* B2 O5 Sr2 (Immm): DFT-r2SCAN energy above the convex hull 91 meV atom⁻¹, cohesive energy (E<sub>coh</sub>) 6.29 eV/atom, D<sub>calc</sub> 3.25 g/cm3